Calculated properties

Within r²SCAN+rVV10 with HSE06 band edges, antisite Hg on the Te sublattice in tetragonal HgBeTe2 in I-42d (at the allowed chemical potentials that minimize its formation energy) (remark: further charges may be stable) is found to have an energy of formation for net charge +2 with the electron chemical potential at the VBM of 0.46 eV, an energy of formation for net charge +1 with the electron chemical potential at the VBM of 1.29 eV, an energy of formation for net charge 0 with the electron chemical potential at the VBM of 1.81 eV, an energy of formation for net charge -1 with the electron chemical potential at the VBM of 3.16 eV, an energy of formation for net charge -2 with the electron chemical potential at the VBM of 4.44 eV and an energy of formation for net charge -3 with the electron chemical potential at the VBM of 6.92 eV.
Within r²SCAN+rVV10 with HSE06 band edges, a Sb substitutional on Se in orthorhombic CuP2Se in Pbca (at the allowed chemical potentials that minimize its formation energy) (remark: further charges may be stable) is found to have an energy of formation for net charge 0 with the electron chemical potential at the VBM of 2.06 eV and an energy of formation for net charge -1 with the electron chemical potential at the VBM of 2.12 eV.
A Sb vacancy defect in monoclinic Ti2Rh2SbAs in Pm (Wyckoff site 1b, x = 0.37, y = 0.5, z = 0.62, growth conditions minimizing the defect formation energy) was studied in r²SCAN with HSE06 band edges (remark: further charges may be stable), where its energy of formation for net charge +1 with the electron chemical potential at the VBM equals 2.93 eV, its energy of formation for net charge 0 with the electron chemical potential at the VBM equals 3.53 eV, its energy of formation for net charge -1 with the electron chemical potential at the VBM equals 4.39 eV, its energy of formation for net charge -2 with the electron chemical potential at the VBM equals 5.33 eV and its energy of formation for net charge -3 with the electron chemical potential at the VBM equals 6.57 eV.
A Ba vacancy defect in rock-salt barium selenide (at the allowed chemical potentials that minimize its formation energy) was studied in r²SCAN+rVV10 with HSE06 band edges, where its energy of formation for net charge +2 with the electron chemical potential at the VBM equals 1.87 eV, its energy of formation for net charge -1 with the electron chemical potential at the VBM equals 3.39 eV and its energy of formation for net charge -2 with the electron chemical potential at the VBM equals 4.32 eV.
Cl on S's site in Cu4Zr7S16 in R3m (site 9b at 0.17 0.83 0.02, in the growth that favours it most) was studied in r²SCAN with HSE06 band edges, where its energy of formation for net charge +1 with the electron chemical potential at the VBM equals -0.85 eV and its energy of formation for net charge 0 with the electron chemical potential at the VBM equals 0.24 eV.
Within r²SCAN with HSE06 band edges, a Ga self-interstitial in tetragonal Zn2GaPN4 in I-4 (in equilibrium with the host's decomposition products) is found to have an energy of formation for net charge +2 with the electron chemical potential at the VBM of 2.60 eV, an energy of formation for net charge +1 with the electron chemical potential at the VBM of 4.57 eV, an energy of formation for net charge 0 with the electron chemical potential at the VBM of 7.93 eV and an energy of formation for net charge -1 with the electron chemical potential at the VBM of 11.83 eV.
Within r²SCAN with HSE06 band edges, an Al substitutional on Si in orthorhombic Ca4MgSi2N6 in Fddd (at the allowed chemical potentials that minimize its formation energy) (remark: further charges may be stable) is found to have an energy of formation for net charge 0 with the electron chemical potential at the VBM of 1.61 eV and an energy of formation for net charge -1 with the electron chemical potential at the VBM of 2.17 eV.
B on C's site in 24R-SiC in R3m (site 3a at 0 0 0.24, in the growth that favours it most) was studied in r²SCAN with HSE06 band edges, where its energy of formation for net charge +1 with the electron chemical potential at the VBM equals 1.56 eV, its energy of formation for net charge 0 with the electron chemical potential at the VBM equals 1.90 eV and its energy of formation for net charge -1 with the electron chemical potential at the VBM equals 2.90 eV.
Within r²SCAN+rVV10 with HSE06 band edges, a F substitutional on O in triclinic C6H6N4O3Pb in P-1 (2i site at (0.21, 0.11, 0.02), in equilibrium with the host's decomposition products) is found to have an energy of formation for net charge +1 with the electron chemical potential at the VBM of -0.76 eV, an energy of formation for net charge 0 with the electron chemical potential at the VBM of 1.39 eV and an energy of formation for net charge -1 with the electron chemical potential at the VBM of 4.54 eV.
Within r²SCAN+rVV10 with HSE06 band edges, a Se vacancy defect in monoclinic Mg3Se2S in Cc (Wyckoff site 4a, (x, y, z) = (0.38, 0.08, 0.13), atomic chemical potentials minimizing the defect formation energy) is found to have an energy of formation for net charge +2 with the electron chemical potential at the VBM of -2.39 eV, an energy of formation for net charge +1 with the electron chemical potential at the VBM of -0.41 eV, an energy of formation for net charge 0 with the electron chemical potential at the VBM of 1.63 eV, an energy of formation for net charge -1 with the electron chemical potential at the VBM of 5.45 eV and an energy of formation for net charge -2 with the electron chemical potential at the VBM of 9.99 eV.
Interstitial S in AgBS2 in R3c (in the growth that favours it most) was studied in r²SCAN with HSE06 band edges (remark: further charges may be stable), where its energy of formation for net charge 0 with the electron chemical potential at the VBM equals 1.03 eV and its energy of formation for net charge -2 with the electron chemical potential at the VBM equals 3.96 eV.
A N substitutional on S in orthorhombic BaPdS2 in Cmcm (at the allowed chemical potentials that minimize its formation energy) was studied in r²SCAN+rVV10 with HSE06 band edges (remark: further charges may be stable), where its energy of formation for net charge +1 with the electron chemical potential at the VBM equals 2.88 eV, its energy of formation for net charge 0 with the electron chemical potential at the VBM equals 3.20 eV and its energy of formation for net charge -1 with the electron chemical potential at the VBM equals 4.49 eV.
Within r²SCAN with HSE06 band edges, antisite In on the Al sublattice in cubic InAl3P4 in P-43m (at the allowed chemical potentials that minimize its formation energy) is found to have an energy of formation for net charge 0 with the electron chemical potential at the VBM of 0.03 eV.
Within r²SCAN with HSE06 band edges, a Se substitutional on Sb in half-Heusler yttrium platinum antimonide (at the allowed chemical potentials that minimize its formation energy) (remark: further charges may be stable) is found to have an energy of formation for net charge +1 with the electron chemical potential at the VBM of 1.25 eV and an energy of formation for net charge 0 with the electron chemical potential at the VBM of 2.04 eV.
A Li substitutional on Zn in tetragonal HgZnSe2 in I-42d (at the allowed chemical potentials that minimize its formation energy) was studied in r²SCAN+rVV10 with HSE06 band edges, where its energy of formation for net charge +1 with the electron chemical potential at the VBM equals 0.92 eV, its energy of formation for net charge 0 with the electron chemical potential at the VBM equals 0.80 eV and its energy of formation for net charge -1 with the electron chemical potential at the VBM equals 0.82 eV.
A N substitutional on S in orthorhombic CdSbS2Cl in Pnma (4c site (0.24, 0.25, 0.33), most favorable growth conditions for this defect) was studied in r²SCAN with HSE06 band edges (remark: further charges may be stable), where its energy of formation for net charge -1 with the electron chemical potential at the VBM equals 3.73 eV.
Within r²SCAN with HSE06 band edges, a Cu substitutional on Ga in gallium(III) arsenide (at the allowed chemical potentials that minimize its formation energy) (remark: further charges may be stable) is found to have an energy of formation for net charge 0 with the electron chemical potential at the VBM of 1.33 eV, an energy of formation for net charge -1 with the electron chemical potential at the VBM of 1.53 eV and an energy of formation for net charge -2 with the electron chemical potential at the VBM of 2.09 eV.
Antisite Ho on the Li sublattice in trigonal Li3HoSb2 in P-3m1 (Wyckoff site 1a, (x, y, z) = (0, 0, 0), atomic chemical potentials minimizing the defect formation energy) was studied in r²SCAN with HSE06 band edges (remark: further charges may be stable), where its energy of formation for net charge +2 with the electron chemical potential at the VBM equals 0.53 eV, its energy of formation for net charge +1 with the electron chemical potential at the VBM equals 0.64 eV and its energy of formation for net charge 0 with the electron chemical potential at the VBM equals 0.77 eV.
Within r²SCAN with HSE06 band edges, a N substitutional on O in double perovskite Ba2MgMoO6 (at the allowed chemical potentials that minimize its formation energy) (remark: further charges may be stable) is found to have an energy of formation for net charge +1 with the electron chemical potential at the VBM of 0.82 eV, an energy of formation for net charge 0 with the electron chemical potential at the VBM of 2.30 eV and an energy of formation for net charge -1 with the electron chemical potential at the VBM of 3.77 eV.
Within r²SCAN with HSE06 band edges, a K substitutional on Ba in monoclinic barium orthotitanate in P21/c (Wyckoff site 4e at 0.31, 0.16, 0.07, growth conditions giving the lowest defect formation energy) is found to have an energy of formation for net charge 0 with the electron chemical potential at the VBM of 1.17 eV and an energy of formation for net charge -1 with the electron chemical potential at the VBM of 2.26 eV.
F on Se's site in AuAlSe2 in Ibam (in the growth that favours it most) was studied in r²SCAN+rVV10 with HSE06 band edges, where its energy of formation for net charge +1 with the electron chemical potential at the VBM equals 2.18 eV, its energy of formation for net charge -1 with the electron chemical potential at the VBM equals 2.93 eV, its energy of formation for net charge -2 with the electron chemical potential at the VBM equals 5.03 eV and its energy of formation for net charge -3 with the electron chemical potential at the VBM equals 7.10 eV.
A N substitutional on O in monoclinic Li5TaO5 in C2/m (2d position, fractional coordinates 0, 0.5, 0.5, optimal growth conditions for forming this defect) was studied in r²SCAN with HSE06 band edges, where its energy of formation for net charge 0 with the electron chemical potential at the VBM equals 1.83 eV and its energy of formation for net charge -1 with the electron chemical potential at the VBM equals 3.62 eV.
A P substitutional on Si in rhombohedral CaSi(BO3)2 in R-3 (at the allowed chemical potentials that minimize its formation energy) was studied in r²SCAN with HSE06 band edges, where its energy of formation for net charge +1 with the electron chemical potential at the VBM equals -1.84 eV, its energy of formation for net charge 0 with the electron chemical potential at the VBM equals 4.29 eV and its energy of formation for net charge -1 with the electron chemical potential at the VBM equals 8.87 eV.
A B substitutional on Si in cubic silicon dicarbodiimide in Pn-3m (in equilibrium with the host's decomposition products) was studied in r²SCAN with HSE06 band edges (remark: further charges may be stable; The perfect crystal gains by a distortion that a defect or a carrier set off in another calculation, so it is probably unstable at 0 K, and these numbers are for the undistorted form), where its energy of formation for net charge 0 with the electron chemical potential at the VBM equals 2.37 eV and its energy of formation for net charge -1 with the electron chemical potential at the VBM equals 3.94 eV.